brannerite-type magnesium metavanadate by the RPA on two polymorphs (on r²SCAN's orbitals) → RPA energy relative to the other polymorph -14 meV per atom